First-principles data

Task: estimate the r2SCAN meta-GGA result for MgRhF5 (C2/c).
Answer: E above hull 117 meV/atom, atomization energy per atom 4.21 eV/atom and ρ 4.11 g cm⁻³